[DFT (r2SCAN)] SnGe₂O₄ in P4₂/mbc: maximum phonon wavenumber = 657 cm^-1, average phonon frequency = 315 cm^-1, Debye temperature from the mean phonon frequency = 604 K, largest frequency gap in the phonon band structure = 0 cm^-1, E_ZPE = 58.6 meV atom⁻¹, specific heat at constant volume at 298 K = 0.428 J/(g K)
[r2SCAN+rVV10] GeAsP in C2: maximum phonon wavenumber = 384 cm^-1, frequency of the uppermost LO branch as q → 0 = 384 cm^-1, average phonon frequency = 215 cm^-1, Debye temperature from the mean phonon frequency = 413 K, largest frequency gap in the phonon band structure = 35 cm^-1, E_ZPE = 40.1 meV atom⁻¹
[r2SCAN+U] MgMnO₃ in R3̄: maximum phonon wavenumber = 732 cm^-1, frequency of the uppermost LO branch as q → 0 = 706 cm^-1, average phonon frequency = 428 cm^-1, Debye temperature from the mean phonon frequency = 820 K, largest frequency gap in the phonon band structure = 6 cm^-1, E_ZPE = 79.5 meV atom⁻¹
[r2SCAN+U] BaNiMo2O8 in R-3: maximum phonon wavenumber = 913 cm^-1, frequency of the uppermost LO branch as q → 0 = 909 cm^-1, average phonon frequency = 363 cm^-1, Debye temperature from the mean phonon frequency = 697 K, largest frequency gap in the phonon band structure = 381 cm^-1, E_ZPE = 67.6 meV atom⁻¹